Simulation summary

With r2SCAN+U, we obtain for sarcopside-type Co3P2O8 (P21/c, #14) a heat capacity at constant volume (50 K) of 29 J/(mol K), a heat capacity at constant volume (100 K) of 90 J/(mol K), a heat capacity at constant volume (200 K) of 172 J/(mol K), a heat capacity at constant volume (298 K) of 220 J/(mol K), a heat capacity at constant volume (600 K) of 285 J/(mol K) and a heat capacity at constant volume (1000 K) of 308 J/(mol K).
With r2SCAN, we obtain for SrMgRhGe2 (I-4m2) a distance to the convex hull of 115 meV atom⁻¹, an energy of cohesion of 3.91 eV atom⁻¹, a DOS at the Fermi level of 0.65 per eV per atom, a Sommerfeld constant without mass enhancement of 7.65 mJ/(mol K²) and a mass density of 5.89 g/cm3.
With PBEsol+DMFT, we obtain for TiZr2Se3Te3 (P3m1, #156) (under 4.5 GPa pressure) an electronic specific-heat coefficient γ of 6.345 mJ/(mol K²).
With PBEsol+DMFT, we obtain for NiSbSe4 (C2/m) (at 1 GPa) an electronic specific-heat coefficient γ of 11.646 mJ/(mol K²).
Calculations on D03-ordered CoFe3 with r2SCAN yield a distance to the convex hull of 17 meV atom⁻¹, an energy of cohesion of 4.79 eV atom⁻¹, a DOS at the Fermi level of 0.32 per eV per atom, a Sommerfeld constant without mass enhancement of 3.04 mJ/(mol K²) and a mass density of 8.22 g/cm3.
Calculations on Ta40Ti36Si24 glass with r2SCAN (remark: a learned potential made the glass) yield a phonon entropy S_ph (T = 300 K) of 3.70 k_B per atom and a zero-point vibrational energy of 37.7 meV atom⁻¹.
With r2SCAN, we obtain for Pd3SrB (Pm-3m, #221) a distance to the convex hull of 111 meV atom⁻¹, an energy of cohesion of 4.52 eV atom⁻¹, a DOS at the Fermi level of 0.77 per eV per atom, a Sommerfeld constant without mass enhancement of 9.10 mJ/(mol K²) and a mass density of 8.38 g/cm3.
With PBEsol+DMFT, we obtain for RuV2Ta (F-43m, #216) an electronic specific-heat coefficient γ of 7.092 mJ/(mol K²).
Calculations on Ni5Al3 with 5 of 15 Ni atoms replaced by Ag with r2SCAN (remark: it fails the test of stability) yield a volume change relative to the constituent elements of -6.84 %, a formation energy relative to the pure elements of -0.346 eV/atom and a decomposition energy (compound minus competing phases) of 0.17 eV/atom.
Calculations on ZrCu2P2 (P-3m1) with r2SCAN yield a distance to the convex hull of 0.0 meV atom⁻¹, an energy of cohesion of 4.83 eV atom⁻¹, a DOS at the Fermi level of 0.11 per eV per atom, a Sommerfeld constant without mass enhancement of 1.35 mJ/(mol K²) and a mass density of 6.04 g/cm3.
Calculations on ReRu4Co3 (Cmm2) (at 1.5 GPa) with PBEsol+DMFT yield an electronic specific-heat coefficient γ of 32.352 mJ/(mol K²).
With r2SCAN, we obtain for Au4PtCa5 (P4/mmm, #123) a distance to the convex hull of 41 meV atom⁻¹, an energy of cohesion of 3.82 eV atom⁻¹, a DOS at the Fermi level of 0.54 per eV per atom, a Sommerfeld constant without mass enhancement of 12.6 mJ/(mol K²), a mass density of 8.57 g/cm3 and a DFT+SOC formation energy of -0.832 eV atom⁻¹.
Calculations on CuTe2 (Pa-3, #205) with r2SCAN yield a heat capacity at constant volume (50 K) of 42.0 J/(mol K), a heat capacity at constant volume (100 K) of 63.3 J/(mol K), a heat capacity at constant volume (200 K) of 71.7 J/(mol K), a heat capacity at constant volume (298 K) of 73.5 J/(mol K), a heat capacity at constant volume (600 K) of 74.4 J/(mol K) and a heat capacity at constant volume (1000 K) of 74.7 J/(mol K).
Calculations on La2AuSi (P21/m) with r2SCAN yield a distance to the convex hull of 58 meV atom⁻¹, an energy of cohesion of 4.78 eV atom⁻¹, a DOS at the Fermi level of 1.09 per eV per atom, a Sommerfeld constant without mass enhancement of 10.24 mJ/(mol K²), a mass density of 7.64 g/cm3 and a DFT+SOC formation energy of -0.815 eV atom⁻¹.
Calculations on CdBeGe2P4 (I-4, #82) with PBEsol yield a lowest q = 0 optical phonon frequency ν_opt (minus sign if imaginary) of 87.58 1/cm, a directionally averaged linear coefficient of thermal expansion (CTE) at room temperature of 4.952 ×10⁻⁶ K⁻¹, a Grüneisen coefficient at a temperature of 300 K of 0.668, a heat capacity at constant pressure (300 K) of 170.08 J/(mol K) and a 298.15 K entropy of 199.84 J/(mol K).
Calculations on Ga4ZnIr (I4/mcm, #140) with r2SCAN yield a distance to the convex hull of 38 meV atom⁻¹, an energy of cohesion of 3.58 eV atom⁻¹, a DOS at the Fermi level of 0.40 per eV per atom, a Sommerfeld constant without mass enhancement of 5.64 mJ/(mol K²), a mass density of 9.05 g/cm3 and a DFT+SOC formation energy of -0.248 eV atom⁻¹.
With r2SCAN, we obtain for Pt3Pd4Mg3P2 (Cmmm, #65) a distance to the convex hull of 81 meV atom⁻¹, an energy of cohesion of 4.44 eV atom⁻¹, a DOS at the Fermi level of 0.29 per eV per atom, a Sommerfeld constant without mass enhancement of 8.3 mJ/(mol K²), a mass density of 9.40 g/cm3 and a DFT+SOC formation energy of -0.649 eV atom⁻¹.
With r2SCAN+U, we obtain for Ni4SrO8 (R-3m, #166) a heat capacity at constant volume (50 K) of 25 J/(mol K), a heat capacity at constant volume (100 K) of 68 J/(mol K), a heat capacity at constant volume (200 K) of 165 J/(mol K), a heat capacity at constant volume (298 K) of 229 J/(mol K), a heat capacity at constant volume (600 K) of 295 J/(mol K) and a heat capacity at constant volume (1000 K) of 313 J/(mol K).
Calculations on ZrPtSn (F-43m) with r2SCAN yield a phonon entropy S_ph(50 K) of 9.9 J/(mol K), a phonon entropy S_ph(100 K) of 35.7 J/(mol K), a phonon entropy S_ph(200 K) of 77.7 J/(mol K), a phonon entropy S_ph(298 K) of 105.6 J/(mol K), a phonon entropy S_ph(600 K) of 156.6 J/(mol K) and a phonon entropy S_ph(1000 K) of 194.4 J/(mol K).
With PBEsol+DMFT, we obtain for Bi6Ag3PtNi2 (R-3, #148) (biaxially strained by -0.5% in the (0001) plane) an electronic specific-heat coefficient γ of 12.29 mJ/(mol K²).
Calculations on Ba4Bi3O11 (Amm2) with r2SCAN yield a distance to the convex hull of 78 meV atom⁻¹, an energy of cohesion of 4.50 eV atom⁻¹, a DOS at the Fermi level of 0.15 per eV per atom, a Sommerfeld constant without mass enhancement of 6.5 mJ/(mol K²), a mass density of 6.80 g/cm3 and a DFT+SOC formation energy of -1.857 eV atom⁻¹.
Calculations on Al16Ni3Sc4 (P4/mmm, #123) with r2SCAN yield a distance to the convex hull of 31 meV atom⁻¹, an energy of cohesion of 4.31 eV atom⁻¹, a DOS at the Fermi level of 0.23 per eV per atom, a Sommerfeld constant without mass enhancement of 12.7 mJ/(mol K²) and a mass density of 3.50 g/cm3.
Calculations on Pb2HfNbO6 (Fm-3m) with PBEsol+DMFT yield an electronic specific-heat coefficient γ of 16.65 mJ/(mol K²).
Calculations on Hf4Mn (Ibam) (+1% biaxial strain in the (001) plane) with PBEsol+DMFT yield an electronic specific-heat coefficient γ of 22.185 mJ/(mol K²).